Simulation summary

formula; space group; functional; result
Rb5NaAs2; P63/mmc; r2SCAN+rVV10; "electrons per atom (filled shells, Rb 4p) 6.0; band centre from the valence band top (filled shells, Rb 4p) -12.19 eV; electrons per atom (filled shells, As 4s) 1.8; band centre from the valence band top (filled shells, As 4s) -8.54 eV; electrons per atom (filled shells, As 4p) 4.7; band centre from the valence band top (filled shells, As 4p) -0.40 eV"
NiC4O4·4H2O; C2/c; r2SCAN+U+rVV10; "electrons per atom (filled shells, Ni 3d) 8.2; band centre from the valence band top (filled shells, Ni 3d) -2.93 eV; electrons per atom (filled shells, H 1s) 0.4; band centre from the valence band top (filled shells, H 1s) -8.07 eV; electrons per atom (filled shells, C 2p) 2.2; band centre from the valence band top (filled shells, C 2p) -6.28 eV"
C16H12Br2N4Zn; P-1; r2SCAN+rVV10; "electrons per atom (filled shells, Zn 3d) 10; band centre from the valence band top (filled shells, Zn 3d) -5.25 eV; electrons per atom (filled shells, C 2p) 2.8; band centre from the valence band top (filled shells, C 2p) -4.90 eV; electrons per atom (filled shells, N 2p) 3.6; band centre from the valence band top (filled shells, N 2p) -4.37 eV"
AuCr2Te4; Fd-3m; r2SCAN+rVV10; "electrons per atom (filled shells, Au 5d) 9.7; band centre from the Fermi level (filled shells, Au 5d) -4.20 eV; electrons per atom (filled shells, Cr 3d) 4.9; band centre from the Fermi level (filled shells, Cr 3d) -2.05 eV; electrons per atom (filled shells, Te 5s) 1.8; band centre from the Fermi level (filled shells, Te 5s) -11.32 eV"
RhPtAuIn; F-43m; r²SCAN; "electrons per atom (filled shells, Rh 4d) 8.5; band centre from the Fermi level (filled shells, Rh 4d) -1.79 eV; electrons per atom (filled shells, Pt 5d) 9.1; band centre from the Fermi level (filled shells, Pt 5d) -3.05 eV; electrons per atom (filled shells, Au 5d) 9.6; band centre from the Fermi level (filled shells, Au 5d) -4.38 eV"
La2CuScS5; Pnma; r²SCAN; "electrons per atom (filled shells, S 3p) 4.8; band centre from the valence band top (filled shells, S 3p) -2.91 eV"
SrCoAl6; P4/mmm; r²SCAN; "electrons per atom (filled shells, Co 3d) 8.1; band centre from the Fermi level (filled shells, Co 3d) -1.33 eV; electrons per atom (filled shells, Al 3p) 2.3; band centre from the Fermi level (filled shells, Al 3p) -2.99 eV"
TiPd2Zn3; P4mm; r²SCAN; "electrons per atom (filled shells, Ti 3d) 3.0; band centre from the Fermi level (filled shells, Ti 3d) -1.89 eV; electrons per atom (filled shells, Pd 4d) 9.5; band centre from the Fermi level (filled shells, Pd 4d) -3.56 eV; electrons per atom (filled shells, Zn 3d) 10; band centre from the Fermi level (filled shells, Zn 3d) -7.56 eV"
MnFeCrSe4; P4122; r²SCAN; "electrons per atom (filled shells, Se 4p) 4.8; band centre from the Fermi level (filled shells, Se 4p) -3.34 eV"
CsZnUSe3; Cmcm; r2SCAN+rVV10; "electrons per atom (filled shells, Cs 5p) 6.0; band centre from the valence band top (filled shells, Cs 5p) -9.95 eV; electrons per atom (filled shells, Zn 3d) 10; band centre from the valence band top (filled shells, Zn 3d) -8.48 eV; electrons per atom (filled shells, U 6d) 2.0; electrons per atom (filled shells, U 5f) 3.2"
Pt3Au3Te8; R-3m; r2SCAN+rVV10; "electrons per atom (filled shells, Te 5p) 4.2; band centre from the Fermi level (filled shells, Te 5p) -3.95 eV"
Ba6O5Se; C2/m; r²SCAN; "electrons per atom (filled shells, Ba 5p) 6.0; band centre from the valence band top (filled shells, Ba 5p) -11.31 eV; electrons per atom (filled shells, O 2p) 5.4; band centre from the valence band top (filled shells, O 2p) -0.92 eV; electrons per atom (filled shells, Se 4p) 5.5; band centre from the valence band top (filled shells, Se 4p) -0.79 eV"
Fe2CoAl; P4mm; r²SCAN; "electrons per atom (filled shells, Fe 3d) 6.8; band centre from the Fermi level (filled shells, Fe 3d) -2.68 eV; electrons per atom (filled shells, Co 3d) 7.9; band centre from the Fermi level (filled shells, Co 3d) -2.39 eV; electrons per atom (filled shells, Al 3p) 2.6; band centre from the Fermi level (filled shells, Al 3p) -4.06 eV"
Y2MgRh4Si3; P-4m2; r²SCAN; "electrons per atom (filled shells, Y 4d) 2.0; band centre from the Fermi level (filled shells, Y 4d) -2.80 eV; electrons per atom (filled shells, Rh 4d) 8.5; band centre from the Fermi level (filled shells, Rh 4d) -3.10 eV; electrons per atom (filled shells, Si 3p) 2.9; band centre from the Fermi level (filled shells, Si 3p) -3.79 eV"
Ca6Bi2ON; Fm-3m; r²SCAN; "electrons per atom (filled shells, Bi 6s) 1.8; band centre from the Fermi level (filled shells, Bi 6s) -12.10 eV; electrons per atom (filled shells, Bi 6p) 4.9; band centre from the Fermi level (filled shells, Bi 6p) -3.60 eV; electrons per atom (filled shells, O 2p) 5.4; band centre from the Fermi level (filled shells, O 2p) -5.80 eV"
Sr2NpTe4; Pbam; r2SCAN+rVV10; "electrons per atom (filled shells, Np 6d) 2.3; electrons per atom (filled shells, Np 5f) 4.0; electrons per atom (filled shells, Te 5s) 1.8; electrons per atom (filled shells, Te 5p) 4.9"
K8Pd3H8; C2/m; r²SCAN; "electrons per atom (filled shells, K 3p) 6.0; band centre from the valence band top (filled shells, K 3p) -14.76 eV; electrons per atom (filled shells, Pd 4d) 9.6; band centre from the valence band top (filled shells, Pd 4d) -1.71 eV; electrons per atom (filled shells, H 1s) 1.4; band centre from the valence band top (filled shells, H 1s) -3.24 eV"
Sr2GaSbO6; P21/c; r²SCAN; "electrons per atom (filled shells, Sb 5p) 1.1; band centre from the valence band top (filled shells, Sb 5p) -4.61 eV; electrons per atom (filled shells, O 2p) 5.2; band centre from the valence band top (filled shells, O 2p) -1.98 eV"
Yb2Zr4O11; Cm; r²SCAN; "electrons per atom (filled shells, Yb 5d) 1.1; band centre from the valence band top (filled shells, Yb 5d) -3.17 eV; electrons per atom (filled shells, Yb 4f) 13.1; band centre from the valence band top (filled shells, Yb 4f) -1.17 eV; electrons per atom (filled shells, Zr 4d) 1.7; band centre from the valence band top (filled shells, Zr 4d) -3.56 eV"
Mn3Co4Ga; I4/mmm; r²SCAN; "electrons per atom (filled shells, Ga 4p) 2.8; band centre from the Fermi level (filled shells, Ga 4p) -3.66 eV"
Mn3OF8; Cc; r2SCAN+U; "electrons per atom (filled shells, Mn 3d) 4.7; band centre from the valence band top (filled shells, Mn 3d) -3.96 eV; electrons per atom (filled shells, O 2p) 4.8; band centre from the valence band top (filled shells, O 2p) -2.32 eV; electrons per atom (filled shells, F 2p) 5.6; band centre from the valence band top (filled shells, F 2p) -4.03 eV"
Nb3Mn; Immm; r²SCAN; "electrons per atom (filled shells, Nb 4d) 4.3; band centre from the Fermi level (filled shells, Nb 4d) -1.90 eV; electrons per atom (filled shells, Mn 3d) 5.6; band centre from the Fermi level (filled shells, Mn 3d) -2.39 eV"
Pt3AgGa2; P4/mmm; r²SCAN; "electrons per atom (filled shells, Ga 4p) 2.2; band centre from the Fermi level (filled shells, Ga 4p) -5.44 eV"
LaCu2Al2; I4/mmm; r²SCAN; "electrons per atom (filled shells, Al 3p) 2.4; band centre from the Fermi level (filled shells, Al 3p) -2.84 eV"
Ba2PtIn7; P-4m2; r²SCAN; "electrons per atom (filled shells, In 5p) 2.3; band centre from the Fermi level (filled shells, In 5p) -2.86 eV"
C5H8N4O2; Pca21; r2SCAN+rVV10; "electrons per atom (filled shells, N 2p) 3.3; band centre from the valence band top (filled shells, N 2p) -3.81 eV"
La2Ge2Si; C2/m; r²SCAN; "electrons per atom (filled shells, Ge 4p) 2.8; band centre from the Fermi level (filled shells, Ge 4p) -2.80 eV; electrons per atom (filled shells, Si 3p) 2.7; band centre from the Fermi level (filled shells, Si 3p) -3.60 eV"
Fe2Pd6Ga; Fmmm; r²SCAN; "electrons per atom (filled shells, Ga 4p) 2.3; band centre from the Fermi level (filled shells, Ga 4p) -4.19 eV"
C5H9NO3; P21/c; r2SCAN+rVV10; "electrons per atom (filled shells, N 2p) 3.9; band centre from the valence band top (filled shells, N 2p) -4.92 eV"
Gd5Sn3O; I4/mcm; r²SCAN; "electrons per atom (filled shells, Gd 5d) 2.0; band centre from the Fermi level (filled shells, Gd 5d) -2.22 eV; electrons per atom (filled shells, Gd 4f) 7.0; band centre from the Fermi level (filled shells, Gd 4f) -5.65 eV; electrons per atom (filled shells, Sn 5s) 1.3; band centre from the Fermi level (filled shells, Sn 5s) -7.40 eV"
Sn(PO4)F; Pnma; r²SCAN; "electrons per atom (filled shells, Sn 5s) 0.6; band centre from the valence band top (filled shells, Sn 5s) -8.23 eV; electrons per atom (filled shells, Sn 5p) 0.9; band centre from the valence band top (filled shells, Sn 5p) -5.50 eV; electrons per atom (filled shells, P 3p) 1.0; band centre from the valence band top (filled shells, P 3p) -4.93 eV"
PbZnInCl5; C2/c; r2SCAN+rVV10; "electrons per atom (filled shells, Pb 6s) 2.0; band centre from the valence band top (filled shells, Pb 6s) -6.34 eV; electrons per atom (filled shells, Pb 6p) 1.2; electrons per atom (filled shells, Zn 3d) 10; band centre from the valence band top (filled shells, Zn 3d) -5.92 eV; electrons per atom (filled shells, In 5s) 2.0"